| Crystal | Symmetry | Functional | Result |
|---|---|---|---|
| TiCrGe | P-62m | DFT-r2SCAN | shear modulus G 87.6 GPa; Young's modulus 212 GPa; Poisson's ratio 0.21; density 6.34 g/cm^3; modulus of hydrostatic compression 118 GPa; universal anisotropy factor AU 0.36 |
| Cu₂CdB₂O₆ | P2₁/c | DFT-r2SCAN | shear modulus G 36.2 GPa; Young's modulus 96.0 GPa; Poisson's ratio 0.32; density 4.88 g/cm^3; modulus of hydrostatic compression 68.7 GPa; universal anisotropy factor AU 4.7 |
| NbPt₂ | Immm | DFT-r2SCAN | shear modulus G 114 GPa; Young's modulus 299 GPa |
| YSn2Ge | P4/mmm | DFT-r2SCAN | shear modulus G 21.9 GPa; Young's modulus 59.2 GPa; Poisson's ratio 0.35; density 6.93 g/cm^3; modulus of hydrostatic compression 67.1 GPa; universal anisotropy factor AU 1.0 |
| Ca₂MnGaS₅ | Cmc2₁ | DFT-r2SCAN | shear modulus G 26.6 GPa; Young's modulus 68.0 GPa; Poisson's ratio 0.28; density 3.22 g/cm^3; modulus of hydrostatic compression 50.1 GPa; universal anisotropy factor AU 0.76 |
| ZrMoN₂ | P6₃/mmc | DFT-r2SCAN | shear modulus G 124 GPa; Young's modulus 326 GPa |
| Sc₂GaB₂ | Cmmm | DFT-r2SCAN | shear modulus G 112 GPa; Young's modulus 260 GPa; Poisson's ratio 0.16; density 4.53 g/cm^3; modulus of hydrostatic compression 125 GPa; universal anisotropy factor AU 0.86 |
| AgBSe₂ | P-1 | r2SCAN+rVV10 | shear modulus G 9.2 GPa; Young's modulus 23.4 GPa; Poisson's ratio 0.27; density 4.78 g/cm^3; modulus of hydrostatic compression 15.9 GPa; universal anisotropy factor AU 1.6 |